{"formula": "Ti3Mn", "sg": "#221", "xc": "r2SCAN meta-GGA", "remark": "doubtful", "conventional cell volume (Z = 1) [Å³]": 67.91}
{"formula": "ZrTiSi", "sg": "#139", "xc": "WC", "unit cell volume (12 atoms) [Å³]": 206.2}
{"formula": "Li4WO5", "sg": "P-1", "xc": "r2SCAN meta-GGA", "volume of the unit cell [Å³]": 177.0, "number of formula units Z": 2}
{"formula": "ThRhH6", "sg": "F-43m", "xc": "r2SCAN meta-GGA", "unit cell volume (32 atoms) [Å³]": 340.8}
{"formula": "MgCoF6", "sg": "#148", "xc": "r²SCAN+U", "cell volume V (hexagonal axes, 24 atoms) [Å³]": 268.6}
{"formula": "Y2Pd5Si2", "sg": "P4/mmm", "xc": "vdW-DF3-opt1", "volume of the conventional unit cell (9 atoms) [Å³]": 151.7}
{"formula": "Ti3Bi", "sg": "#194", "xc": "PET-MAD-S 1.6 (machine-learned potential)", "unit cell volume [Å³]": 149.3, "number of formula units Z": 2, "volume per atom [Å³]": 18.66}
{"formula": "RhPdAl", "sg": "#107", "xc": "r2SCAN meta-GGA", "conventional cell volume [Å³]": 83.64, "number of formula units Z": 2}
{"formula": "vanadium(III) oxyfluoride", "sg": "#198", "xc": "GGA-PBE", "cell volume V [Å³]": 121.6, "number of atoms in the cell": 12, "volume per atom [Å³]": 10.13}
{"formula": "MgPdGa", "sg": "#62", "xc": "r2SCAN meta-GGA", "volume of the conventional unit cell [Å³]": 197.4, "number of formula units Z": 4, "volume per atom [Å³]": 16.45}
{"formula": "GeSi5N8", "sg": "Pm", "xc": "DFT-LDA", "cell volume [Å³]": 148.6, "number of formula units Z": 1, "volume per atom [Å³]": 10.61}
{"formula": "zirconium monotelluride", "sg": "#187", "xc": "r²SCAN+rVV10", "unit cell volume (Z = 1) [Å³]": 47.98}